First-principles data

Calculations on CaPdAl2 (space group Cmcm) (element: H) with DFT-r2SCAN yield a computed band gap once filled with H of 0.00 eV.